{"formula": "K2CaSi2O5(CO3)", "sg": "No. 182", "xc": "DFT (r2SCAN)", "rms displacement along one axis at 298 K (K) [Å]": 0.115, "rms displacement along one axis at 298 K (Ca) [Å]": 0.086, "rms displacement along one axis at 298 K (Si) [Å]": 0.075, "rms displacement along one axis at 298 K (C) [Å]": 0.087, "rms displacement along one axis at 298 K (O) [Å]": 0.115}